Computed values

formula, method, total spin moment [μB/formula unit]
pyrite CoS₂, B3LYP, 1.00